- rhombohedral CsSbF₆ (cesium hexafluoroantimonate) in R3̄, no. 148, V_F defect: r2SCAN with HSE06 band edges (+1/0) CTL above the VBM 4.36 eV, (+1/0) CTL below the CBM 3.50 eV, (0/-1) CTL above the VBM 5.83 eV, (0/-1) CTL below the CBM 2.02 eV
- hexagonal Bi₂Si₃O₉ in P6₃/m, no. 176, Oᵢ defect: r2SCAN with HSE06 band edges (remark: further charges may be stable) (-1/-2) CTL above the VBM 2.69 eV, (-1/-2) CTL below the CBM 2.40 eV
- tetragonal Cu₂MgSnTe₄ in I4̄, no. 82, N_Te defect: hybrid DFT (HSE06) (0/-1) CTL above the VBM 0.05 eV, (0/-1) CTL below the CBM 0.66 eV
- orthorhombic MgSiN2 in Pna21, Si on N's site, site 4a at 0.11 0.16 0.42: DD-RSH-CAM (remark: further charges may be stable) (0/-1) CTL above the VBM 3.49 eV, (0/-1) CTL below the CBM 2.96 eV
- Li4Ca(BO3)2 in Pnnm, B vacancy: r2SCAN with HSE06 band edges (-1/-2) CTL above the VBM 3.50 eV, (-1/-2) CTL below the CBM 3.18 eV, (-2/-3) CTL above the VBM 3.75 eV, (-2/-3) CTL below the CBM 2.94 eV
- monoclinic Mg₂Si₂AsP₃ in C2, no. 5, V_Mg defect: hybrid DFT (HSE06) (remark: further charges may be stable) (+4/+3) CTL above the VBM 0.26 eV, (+4/+3) CTL below the CBM 1.67 eV, (+3/0) CTL above the VBM 0.35 eV, (+3/0) CTL below the CBM 1.58 eV, (0/-1) CTL above the VBM 0.63 eV, (0/-1) CTL below the CBM 1.31 eV
- cubic In₇GaP₈ in F4̄3m, no. 216, Mg_Ga defect: DD-RSH-CAM (0/-1) CTL above the VBM 0.05 eV, (0/-1) CTL below the CBM 1.41 eV
- monoclinic ZrO2 in P21/c, Ce on Zr's site: hybrid DFT (HSE06) (remark: further charges may be stable) (0/-1) CTL above the VBM 3.53 eV, (0/-1) CTL below the CBM 1.73 eV
- tetragonal NaLi₃SiO₄ in I4₁/a, no. 88, V_Na defect: hybrid DFT (HSE06) (remark: further charges may be stable) (0/-1) CTL above the VBM 0.65 eV, (0/-1) CTL below the CBM 5.83 eV
- YAB (YAB) in R32, no. 155, B_Al defect: hybrid DFT (HSE06) (0/-1) CTL above the VBM 6.36 eV, (0/-1) CTL below the CBM 1.01 eV, (-1/-2) CTL above the VBM 6.47 eV, (-1/-2) CTL below the CBM 0.89 eV
- pyrochlore-type lanthanum zirconate, La_Zr defect: r2SCAN with HSE06 band edges (0/-1) CTL above the VBM 1.02 eV, (0/-1) CTL below the CBM 4.58 eV, (-1/-2) CTL above the VBM 4.78 eV, (-1/-2) CTL below the CBM 0.83 eV
- rhombohedral yttrium oxyfluoride, V_Y defect: hybrid DFT (HSE06) (+2/+1) CTL above the VBM 0.86 eV, (+2/+1) CTL below the CBM 5.79 eV